Task: estimate the hybrid DFT (HSE06) result for titanium(II) telluride (TiTe) (P-6m2).
Answer: theoretical band gap Eg 0.00 eV

Q: What does hybrid DFT (HSE06) give for MgZrN2 (R-3m)?
A: The theoretical band gap Eg is 2.08 eV.

Q: What does r2SCAN+U give for BaCuRuO5 (C2/c)?
A: The theoretical band gap Eg is 0.00 eV.

Q: What does vdW-DF-cx give for NaAg3ZrSe2S2 (Cmm2)?
A: The theoretical band gap Eg is 1.42 eV.

Q: What does hybrid DFT (HSE06) give for Rb3Na2RhF9 (P-3m1)?
A: The theoretical band gap Eg is 1.66 eV.

Task: estimate the hybrid DFT (HSE06) result for Cs2ErGaBr6 (P2_1/c) (remark: 4f levels left out).
Answer: theoretical band gap Eg 4.04 eV

Task: estimate the hybrid DFT (HSE06) result for Ce4Rh12Si (Im-3m).
Answer: theoretical band gap Eg 0.00 eV

Q: What does DFT-LDA give for AgCuCdSnSeS3 (P1) ((010) in-plane biaxial strain of -3%) (remark: doubtful: the gap is so narrow that the bands may be crossed or inverted)?
A: The theoretical band gap Eg is 0.09 eV.

Task: estimate the hybrid DFT (HSE06) result for VWMoRu (110) (F-43m) (10.8-Å-thick slab).
Answer: theoretical band gap Eg 0.00 eV

Task: estimate the hybrid DFT (HSE06) result for Rb3NaAuICl2 (Pm) (+1.5% shear deformation between [100] and [010]).
Answer: theoretical band gap Eg 3.52 eV

Task: estimate the hybrid DFT (HSE06) result for BaCa3SiN4 (I4_1/a).
Answer: theoretical band gap Eg 2.38 eV

Task: estimate the hybrid DFT (HSE06) result for BaAl2ZrO6 (R32).
Answer: theoretical band gap Eg 4.60 eV

Task: estimate the BLYP result for Sc5Ni (P6_3/mmc).
Answer: theoretical band gap Eg 0.00 eV

Q: What does hybrid DFT (HSE06) give for ordered RbMg1.5Hg0.5F6 (R-3m)?
A: The theoretical band gap Eg is 1.69 eV.

Q: What does B3LYP give for Cu3TaS3Te (R3m)?
A: The theoretical band gap Eg is 2.92 eV.

Q: What does hybrid DFT (HSE06) give for Rb3NaMnCl6 (R-3m)?
A: The theoretical band gap Eg is 4.88 eV.